Computed values

Q: What does r²SCAN with HSE06 band edges give for crystalline MoTi on hafnium silicate, interfacial oxygen 7 nm⁻² (remark: a learned potential made the glass; doubtful)?
A: The hole Schottky barrier is 4.252 eV.

Task: estimate the r²SCAN with HSE06 band edges result for crystalline TaTiN₂ on zirconia, interfacial oxygen 2 nm⁻² (remark: a learned potential made the glass; doubtful).
Answer: hole Schottky barrier 3.988 eV

Task: estimate the r²SCAN with HSE06 band edges result for PtSn₄/cadmium sulfide (0001) (remark: this method failed its lab check).
Answer: hole Schottky barrier 2.04 eV

Task: estimate the r²SCAN with HSE06 band edges result for largely disordered SrTi on amorphous ZrO2 with 2 O/nm² between them (remark: a learned potential made the glass; doubtful).
Answer: hole Schottky barrier 4.40 eV